Simulation summary

Q: What does r2SCAN meta-GGA give for TbCd3 (Cmcm)?
A: The interband ε2 (3 eV) is 12 and the interband ε2 (5 eV) is 6.1.